Computed values

compound, symmetry, system, theory, surface energy γ [J m-2]
Zr2S, P63/mmc, (10-10) surface, r2SCAN+rVV10, 1.90